We ran r2SCAN+rVV10 on InCu$_2$La$_2$ in P4/mbm and found that its unit cell volume is 238.6 Å³ and its number of formula units Z is 2. We ran PBE+D2 on InTe in P63/mmc and found that its volume of the unit cell (Z = 4) is 274.9 Å³. We ran r2SCAN on ZnCu$_2$Y$_3$ in P$\bar{3}$m1 and found that its unit-cell volume is 256.4 Å³ and its number of formula units Z is 2. When SbTe in P$\bar{3}$m1 is calculated with rev-vdW-DF2, the volume of the unit cell (12 atoms) is 389.2 Å³ and the volume per atom is 32.43 Å³. We ran r2SCAN on SmReB2 in Pnma and found that its volume of the unit cell is 209.6 Å³ and its number of atoms in the cell is 16. We ran r2SCAN+rVV10 on NbY$_2$S$_5$ in C2/c and found that its unit cell volume is 661.4 Å³ and its number of formula units Z is 4. We ran MACE-MPA-0 (machine-learned potential) on Sn$_2$Ir$_2$Ti$_2$LiNa in P$\bar{4}$m2 and found that its unit-cell volume is 130.2 Å³, its number of formula units Z is 1 and its volume per atom is 16.28 Å³. When Y$_2$PBr$_2$ in P$\bar{3}$m1 is calculated with rev-vdW-DF2, the cell volume V is 133.5 Å³ and the number of formula units Z is 1. We ran PBEsol on CaPd2In in Fm-3m and found that its cell volume (16 atoms) is 296.2 Å³. We ran r2SCAN on triniobium aluminide in P4/mmm and found that its unit cell volume is 69.71 Å³ and its number of formula units Z is 1. We ran r2SCAN+rVV10 on C14H18O7 in P21 and found that its unit cell volume is 677.8 Å³, its number of atoms in the cell is 78 and its volume per atom is 8.690 Å³. We ran LDA on MoGeSi in P4mm and found that its conventional cell volume (12 atoms) is 166.6 Å³. We ran PET-OMAD-S (machine-learned potential) on AgCuAl2Te4 in I-42m and found that its unit-cell volume is 455.4 Å³ and its number of formula units Z is 2. We ran r2SCAN+rVV10 on y-YDS and found that its conventional cell volume (Z = 2) is 279.8 Å³ and its volume per atom is 12.72 Å³. We ran PET-OMat-S (machine-learned potential) on Pt6GeSi2 in P-6 and found that its volume of the unit cell is 136.7 Å³ and its number of atoms in the cell is 9. When GaY in Cmcm is calculated with r2SCAN+SOC, the unit cell volume is 191.3 Å³ and the number of formula units Z is 4. We ran PET-OMat-S (machine-learned potential) on iron diantimonide in I4/mcm and found that its cell volume V (12 atoms) is 240.1 Å³ and its volume per atom is 20.01 Å³. When SnFeMnV in F$\bar{4}$3m is calculated with LDA, the unit cell volume is 200.2 Å³ and the number of atoms in the cell is 16. When Heusler SnNi$_2$Cu is calculated with PBEsol, the unit cell volume is 205.2 Å³ and the number of atoms in the cell is 16. When Ag$_3$AuIr$_4$S$_8$O$_{32}$ in C2/m is calculated with HSE06, the volume of the unit cell (96 atoms) is 1314 Å³. When Zn$_3$Rh$_4$Lu in Im$\bar{3}$m is calculated with r2SCAN, the unit cell volume (16 atoms) is 232.0 Å³ and the volume per atom is 14.50 Å³. When ZrPbO4 in I-4m2 is calculated with HSE06, the cell volume (Z = 2) is 180.3 Å³. When copper in Fm$\bar{3}$m is calculated with PBE, the unit cell volume (4 atoms) is 47.94 Å³. When W$_4$Al in I4/m is calculated with mBEEF, the cell volume is 152.2 Å³ and the number of atoms in the cell is 10.